When BaSn3 (P63/mmc, hexagonal) is calculated with MACE-MPA-0 (machine-learned potential), the volume of the unit cell is 259.0 Å³ and the number of formula units Z is 2.
We ran r2SCAN+rVV10 on W2Mo3Ni (Pmmm, orthorhombic) and found that its unit cell volume is 90.37 Å³ and its number of formula units Z is 1.
We ran r2SCAN+D3(BJ) on C20H10N2 (P-1, triclinic) and found that its unit cell volume (64 atoms) is 635.8 Å³.
We ran mBEEF on Cs2RbAsF6 (Fm-3m, cubic) and found that its volume of the conventional unit cell (40 atoms) is 863.3 Å³.
We ran PET-OMat-S (machine-learned potential) on MoW (P4/mmm, tetragonal) and found that its volume of the unit cell (2 atoms) is 32.70 Å³.
We ran DFT-PBEsol on V6TaMn (Cmmm) and found that its unit cell volume (16 atoms) is 210.8 Å³ and its volume per atom is 13.17 Å³.
When SrSe2 (C2/c, monoclinic) is calculated with AM05, the unit cell volume is 343.9 Å³ and the number of atoms in the cell is 12.
We ran EAM (force field) on Pd (Cmcm, orthorhombic) and found that its unit-cell volume is 118.2 Å³, its number of atoms in the cell is 8 and its volume per atom is 14.77 Å³.
When CsYZn8 (C2/m, monoclinic) is calculated with PET-OMat-S (machine-learned potential), the cell volume is 495.7 Å³ and the number of formula units Z is 2.
When Cu2CdHg3Ga2Se8 (C2, monoclinic) is calculated with PET-OMat-S (machine-learned potential), the unit cell volume is 843.0 Å³, the number of formula units Z is 2 and the volume per atom is 26.34 Å³.
We ran SG4 on Pd2CuZn (P-1, triclinic) and found that its volume of the unit cell is 54.26 Å³, its number of formula units Z is 1 and its volume per atom is 13.56 Å³.
When Ni6SiGe2 (P-6, hexagonal) is calculated with DFT-PBE, the cell volume is 106.2 Å³ and the number of formula units Z is 1.
When NaSbAt4 (C2/m, monoclinic) is calculated with r2SCAN+rVV10, the unit-cell volume is 494.2 Å³ and the number of formula units Z is 2.
When PbSrHf2O6 (Pmm2, orthorhombic) is calculated with SevenNet-l3i5+D3(BJ) (machine-learned potential), the cell volume V (10 atoms) is 141.6 Å³.
When CaAuP (P63/mmc, hexagonal) is calculated with DFT-r2SCAN, the unit cell volume (Z = 2) is 125.1 Å³ and the volume per atom is 20.85 Å³.
When Sc4TiN5 (R-3m) is calculated with r2SCAN+rVV10, the volume of the conventional unit cell (hexagonal axes, 30 atoms) is 325.5 Å³.
We ran DFT-r2SCAN on Y6NiSi2 (P-62m) and found that its unit cell volume (Z = 1) is 224.3 Å³.
When GeNb2Se4 (P21/c, monoclinic) is calculated with r2SCAN+rVV10, the unit cell volume (Z = 2) is 312.1 Å³.
We ran PET-OMAD-S (machine-learned potential) on AgNaIn2Te4 (Fmm2, orthorhombic) and found that its conventional cell volume (32 atoms) is 1125 Å³.
We ran DFT-HSE06 on K3InBr4 (I4/mmm, tetragonal) and found that its unit-cell volume is 594.6 Å³, its number of formula units Z is 2 and its volume per atom is 37.16 Å³.
We ran DFT-PBE on GeSiO4 (C2, monoclinic) and found that its unit cell volume (24 atoms) is 381.9 Å³.
When PtNi2B (Cmcm, orthorhombic) is calculated with DFT-r2SCAN, the cell volume V is 167.0 Å³, the number of atoms in the cell is 16 and the volume per atom is 10.44 Å³.
We ran r2SCAN+rVV10 on Mg2(SO4)S (I-42d, tetragonal) and found that its unit cell volume is 518.4 Å³, its number of formula units Z is 4 and its volume per atom is 16.20 Å³.
When BaCaGe (Pnma, orthorhombic) is calculated with DFT-r2SCAN, the cell volume (Z = 4) is 400.0 Å³.
We ran DFT-r2SCAN on PbSO4 (Pnma) and found that its unit-cell volume (24 atoms) is 350.6 Å³.
We ran DFT-PBEsol on AlMo5 (Cmmm, orthorhombic) and found that its unit cell volume is 182.2 Å³ and its number of formula units Z is 2.
When BeP2 (P21/c) is calculated with DFT-HSE06, the conventional cell volume (Z = 8) is 385.7 Å³ and the volume per atom is 16.07 Å³.
When L10 AgAu (P4/mmm) is calculated with SCAN, the unit cell volume (Z = 1) is 33.87 Å³.
When Nb3CuRh2 (C2/m, monoclinic) is calculated with PET-OMat-S (machine-learned potential), the conventional cell volume is 377.2 Å³, the number of atoms in the cell is 24 and the volume per atom is 15.72 Å³.
When Pb2LaTaO6 (R-3, rhombohedral) is calculated with CAM-B3LYP, the volume of the conventional unit cell (hexagonal axes, Z = 3) is 473.2 Å³ and the volume per atom is 15.77 Å³.
When Hg3Se2S (C2, monoclinic) is calculated with HSE06+D3, the volume of the unit cell is 291.4 Å³, the number of formula units Z is 2 and the volume per atom is 24.28 Å³.
We ran PET-OMat-S (machine-learned potential) on Ag2Ga2SSe3 (P1, triclinic) and found that its unit cell volume is 198.3 Å³, its number of formula units Z is 1 and its volume per atom is 24.79 Å³.